Simulation summary

YRh2B2C (I4/mmm), at 20 GPa | optB88-vdW | lowest optical phonon at the zone centre (negative if imaginary) 128.4 cm⁻¹
AlBa₂BiO₆ (Fm3̄m, No. 225) | SevenNet-0 (machine-learned potential) | lowest optical phonon at the zone centre (negative if imaginary) 117.4 cm⁻¹
ordered Zn₀.₂₅Cd₀.₇₅Te (R3m, No. 160) | PBEsol | lowest optical phonon at the zone centre (negative if imaginary) 24.39 cm⁻¹
AgAl₃CuPt (Pmm2, No. 25) | PET-OMAD-S (machine-learned potential) | lowest optical phonon at the zone centre (negative if imaginary) 81.43 cm⁻¹
TaSe2 (R-3m) | LDA | lowest optical phonon at the zone centre (negative if imaginary) 156.0 cm⁻¹
Al₂Ru₇ (P3̄m1, No. 164), in the Fe₇Al₂ lattice | PET-OMat-S (machine-learned potential) | lowest optical phonon at the zone centre (negative if imaginary) 117.3 cm⁻¹
CaMgZn2Al (I-4m2) | PET-MAD-S 1.6 (machine-learned potential) | lowest optical phonon at the zone centre (negative if imaginary) 109.4 cm⁻¹
cadmium chloride (CdCl₂) (I4̄2d, No. 122) | PBEsol | lowest optical phonon at the zone centre (negative if imaginary) 42.08 cm⁻¹
Ag₂CsFrTe₂ (P3̄m1, No. 164) | PBEsol | lowest optical phonon at the zone centre (negative if imaginary) 34.21 cm⁻¹
Cd₂NbRh₃ (P4/mmm, No. 123) | HSE06 | lowest optical phonon at the zone centre (negative if imaginary) 88.53 cm⁻¹
AuSiTiZn (Pmmm, No. 47) | PET-OMAD-S (machine-learned potential) | lowest optical phonon at the zone centre (negative if imaginary) 88.87 cm⁻¹
ordered ScAl₀.₂₅Ga₀.₇₅ (Cm, No. 8) | r2SCAN | lowest optical phonon at the zone centre (negative if imaginary) 29.29 cm⁻¹
S₂Se₄Sn₂Ta (P3m1, No. 156) | rVV10 | lowest optical phonon at the zone centre (negative if imaginary) 18.84 cm⁻¹
MgHfIrTl (F-43m) | r2SCAN | lowest optical phonon at the zone centre (negative if imaginary) 117.3 cm⁻¹ | birefringence (extraordinary less ordinary index) 0.000
Au₃In₃Pd₂ (P6̄2m, No. 189) | PET-OMat-S (machine-learned potential) | lowest optical phonon at the zone centre (negative if imaginary) 35.74 cm⁻¹
FeHgNNi₂ (P4/mmm, No. 123), in the FeNi₂ZnN lattice | SevenNet-l3i5 (machine-learned potential) | lowest optical phonon at the zone centre (negative if imaginary) 100.3 cm⁻¹